First-principles data

According to PET-OMAD-S (machine-learned potential), MgBeSe4 [P21/c] has a volume of the unit cell of 230.4 Å³ and a number of formula units Z of 2.
According to r²SCAN, LiCuFeF6 [Pc] has a unit cell volume (Z = 2) of 196.7 Å³ and a volume per atom of 10.93 Å³.